Calculated properties

| formula | symmetry | case | method | remark | result |
|---|---|---|---|---|---|
| La2MgZrO6 | P21/m | - | DFT-r2SCAN | - | density 6.07 g/cm³; energy above competing phases 24 meV/atom; cohesive energy 6.81 eV/atom |
| tetragonal HfO2 | P42/nmc, tetragonal | uniaxial strain ∥ [001]: +2% | DFT (LDA) | - | lowest optical phonon at the zone centre (negative if imaginary) 99.29 cm⁻¹ |
| α-Zr | P63/mmc | +1.2% uniaxial strain along [11-20] | DFT-PBEsol | - | electrons' mean free path at 300 K 2.981 nm |
| hexagonal VTaC2 | P-6m2, hexagonal | - | MACE-MPA-0 (machine-learned potential) | without LO-TO splitting | highest zone-center phonon 575 cm⁻¹ |